Ge1 Ti1 V1 [No. 139]
functional: r2SCAN
unit cell volume: 180.0 Å³
number of atoms in the cell: 12
volume per atom: 15.00 Å³

Ag1 Cr4 Hg1 Se8 [No. 216]
functional: PBEsol
unit cell volume (Z = 4): 1191 Å³

Y2Ir2Co [Immm]
functional: PBEsol
conventional cell volume (Z = 2): 187.3 Å³

Ca1 O6 Sn2 Sr1 [No. 123]
functional: MS2
volume of the conventional unit cell (10 atoms): 132.4 Å³

W1 Zr1 [No. 166]
functional: r2SCAN
cell volume V (hexagonal axes): 1304 Å³
number of atoms in the cell: 66

fluorite-type lutetium dihydride
functional: HISS+SOC
unit-cell volume (Z = 4): 125.6 Å³
volume per atom: 10.47 Å³

K1 Na2 O4 P1 [No. 121]
functional: r2SCAN
cell volume V: 220.3 Å³
number of formula units Z: 2

14H-SiC [P3m1]
functional: Tersoff (force field)
unit cell volume (28 atoms): 282.3 Å³

Aurivillius-phase calcium bismuth tantalate [No. 36]
functional: r2SCAN+rVV10
unit cell volume (Z = 4): 733.6 Å³

O6 Te2 Ti1 [No. 14]
functional: PBEsol
unit cell volume: 290.2 Å³
number of formula units Z: 2

As2 Cs5 Cu1 [No. 166]
functional: PBEsol
unit-cell volume (hexagonal axes): 888.9 Å³
number of atoms in the cell: 24

Bi5 S5 Si1 [No. 12]
functional: PET-OMat-S (machine-learned potential)
volume of the unit cell: 598.2 Å³
number of formula units Z: 2
volume per atom: 27.19 Å³